DFT results

r2SCAN gives AlTaO4 [C2/m] a cell volume (Z = 4) of 282.0 Å³ and a volume per atom of 11.75 Å³.